First-principles data

Mg3TeO6 [R3], F on O's site, site 9b at 0.05 0.37 0.28; r²SCAN with HSE06 band edges; emission width at 300 K (hole capture at charge 0): 0.82 eV
C5H12Br3Cu2N [P-1]; r²SCAN+rVV10; bulk over shear modulus: 2.47; longitudinal sound speed: 2.87 km/s; transverse sound speed: 1.47 km/s; mean sound speed: 1.65 km/s; Debye temperature: 220 K; minimum lattice thermal conductivity: 0.65 W/(m K)
Sr2Pd3Ge5 [Ibam, #72]; r2SCAN meta-GGA; states at the Fermi level per eV per atom of its element (Sr 4d): 0.28; states at the Fermi level per eV per atom of its element (Pd 4d): 0.21; states at the Fermi level per eV per atom of its element (Ge 4s): 0.055; states at the Fermi level per eV per atom of its element (Ge 4p): 0.35
niobium ditelluride (NbTe2) [P63/mmc, #194]; r²SCAN+rVV10 (remark: the magnetic order is undecided); largest atomic moment: 0.62 μB; magnetisation: 0.12 T; size of the spin polarisation at Fermi level: 32 %; lead of parallel spins over the best other order: 1 meV per magnetic atom
V8Ni3Pd [C2/m, #12]; r2SCAN meta-GGA; density of states within about 0.4 eV of the Fermi level: 1.007 states/eV per atom; highest zone-centre vibration of the computed cell: 325.8 cm⁻¹; energy of mixing from V2Pd and V2Ni in the Fmmm structure: 9.004 meV/atom
potassium hexafluorohafnate (K2HfF6) [Fm-3m, #225], (110) slab, terminated by 2 F, with K2HfF2 beneath, from the bulk band edges; r2SCAN meta-GGA; surface ionization energy: 9.35 eV
Sr4Mg3Al [P4/mmm, #123]; r2SCAN meta-GGA; unscreened plasma energy of free electrons: 3.96 eV; least unscreened plasma energy over polarisations: 3.59 eV; lowest plasmon: 9.54 eV; plasmonic quality −ε1/ε2 at 633 nm: 0.38; sunlight absorbed by an opaque piece: 35 %; daylight through a 10 nm film: 37 %
KPtPaTe3 [Cmcm, #63]; r²SCAN+rVV10; mean Bader basin volume (K): 21.2 Å³; mean Bader basin volume (Pt): 25.1 Å³; mean Bader basin volume (Pa): 21.2 Å³; mean Bader basin volume (Te): 38.2 Å³